Computed values

We ran r²SCAN+rVV10 on Cd3Mn2Te5 (I-4m2) and found that its electric field gradient (EFG) V_zz at manganese nuclei is 0.85 ×10²¹ V/m², its quadrupole asymmetry parameter for manganese is 0.02, its absolute value of the nuclear quadrupole coupling constant of manganese is 6.75 MHz and its highest ν_NQR(Mn) is 2.02 MHz.

When monoclinic GeInLaS₄ (P2₁) is calculated with r²SCAN+rVV10, the electric field gradient (EFG) V_zz at lanthanum nuclei is -6.62 ×10²¹ V/m², the quadrupole asymmetry parameter for lanthanum is 0.84, the absolute value of the nuclear quadrupole coupling constant of lanthanum is 33.0 MHz, the highest ν_NQR(La) is 6.53 MHz, the electric field gradient (EFG) V_zz at indium nuclei is -4.34 ×10²¹ V/m² and the quadrupole asymmetry parameter for indium is 0.78.

We ran r2SCAN meta-GGA on rhombohedral O₈Pd₃Sr₂ (R3̄m) and found that its electric field gradient (EFG) V_zz at strontium nuclei is -12.0 ×10²¹ V/m², its quadrupole asymmetry parameter for strontium is 0.00, its absolute value of the nuclear quadrupole coupling constant of strontium is 88.8 MHz and its highest ν_NQR(Sr) is 14.8 MHz.

We ran r2SCAN meta-GGA on C40 VSi2 (P6222) and found that its electric field gradient (EFG) V_zz at vanadium nuclei is -2.54 ×10²¹ V/m², its quadrupole asymmetry parameter for vanadium is 0.16, its absolute value of the nuclear quadrupole coupling constant of vanadium is 3.19 MHz, its highest ν_NQR(V) is 0.682 MHz, its electric field gradient (EFG) V_zz at silicon nuclei is -1.93 ×10²¹ V/m² and its quadrupole asymmetry parameter for silicon is 0.32.

When monoclinic Bi₂MoNpO₈ (C2/m) is calculated with r²SCAN+U, the electric field gradient (EFG) V_zz at bismuth nuclei is -11.4 ×10²¹ V/m², the quadrupole asymmetry parameter for bismuth is 0.03, the absolute value of the nuclear quadrupole coupling constant of bismuth is 117 MHz, the highest ν_NQR(Bi) is 19.5 MHz, the electric field gradient (EFG) V_zz at molybdenum nuclei is 6.05 ×10²¹ V/m² and the quadrupole asymmetry parameter for molybdenum is 0.80.

We ran r2SCAN meta-GGA on monoclinic F₆GaHfIn (C2) and found that its electric field gradient (EFG) V_zz at indium nuclei is 2.40 ×10²¹ V/m², its quadrupole asymmetry parameter for indium is 0.69, its absolute value of the nuclear quadrupole coupling constant of indium is 44.8 MHz, its highest ν_NQR(In) is 7.16 MHz, its electric field gradient (EFG) V_zz at gallium nuclei is -4.33 ×10²¹ V/m² and its quadrupole asymmetry parameter for gallium is 0.91.

When ZnSi2P3 (Imm2) is calculated with r2SCAN meta-GGA, the electric field gradient (EFG) V_zz at zinc nuclei is -1.44 ×10²¹ V/m², the quadrupole asymmetry parameter for zinc is 0.30, the absolute value of the nuclear quadrupole coupling constant of zinc is 4.26 MHz, the highest ν_NQR(Zn) is 1.26 MHz, the electric field gradient (EFG) V_zz at silicon nuclei is 1.57 ×10²¹ V/m² and the quadrupole asymmetry parameter for silicon is 0.87.

When monoclinic In₂K₂MnO₆ (C2/m) is calculated with r²SCAN+U, the electric field gradient (EFG) V_zz at potassium nuclei is -4.94 ×10²¹ V/m², the quadrupole asymmetry parameter for potassium is 0.07, the absolute value of the nuclear quadrupole coupling constant of potassium is 7.21 MHz, the highest ν_NQR(K) is 3.61 MHz, the electric field gradient (EFG) V_zz at manganese nuclei is 0.88 ×10²¹ V/m² and the quadrupole asymmetry parameter for manganese is 0.91.

We ran r2SCAN meta-GGA on tetragonal AlNi₆Ti (P4/mmm) and found that its electric field gradient (EFG) V_zz at titanium nuclei is 0.50 ×10²¹ V/m², its quadrupole asymmetry parameter for titanium is 0.00, its absolute value of the nuclear quadrupole coupling constant of titanium is 3.00 MHz, its highest ν_NQR(Ti) is 0.644 MHz and its electric field gradient (EFG) V_zz at aluminum nuclei is -0.03 ×10²¹ V/m².

We ran r2SCAN meta-GGA on cubic B₁₂SrY (Fm3̄m) and found that its electric field gradient (EFG) V_zz at strontium nuclei is 0.00 ×10²¹ V/m², its electric field gradient (EFG) V_zz at yttrium nuclei is 0.00 ×10²¹ V/m², its electric field gradient (EFG) V_zz at boron nuclei is -1.16 ×10²¹ V/m², its quadrupole asymmetry parameter for boron is 0.14, its absolute value of the nuclear quadrupole coupling constant of boron is 1.14 MHz and its highest ν_NQR(B) is 0.571 MHz.

When monoclinic AuS₂SeSn₄ (P2/m) is calculated with r2SCAN meta-GGA, the electric field gradient (EFG) V_zz at selenium nuclei is 6.50 ×10²¹ V/m² and the quadrupole asymmetry parameter for selenium is 0.13.

When TiMnPt6 (P63/mmc) is calculated with r2SCAN meta-GGA, the electric field gradient (EFG) V_zz at titanium nuclei is -1.07 ×10²¹ V/m², the quadrupole asymmetry parameter for titanium is 0.04, the absolute value of the nuclear quadrupole coupling constant of titanium is 6.41 MHz, the highest ν_NQR(Ti) is 1.37 MHz and the electric field gradient (EFG) V_zz at manganese nuclei is 0.11 ×10²¹ V/m².